According to HSE06, a Cd dopant on a Zn site (Cd_Zn) in tetragonal ScPt6Zn (P4/mmm) (1 in 4) has a substitution energy of 0.73 eV. At the r²SCAN level, a W dopant on a Ti site (W_Ti) in perovskite YTiO3 (1 in 8) shows a substitution energy of 5.00 eV.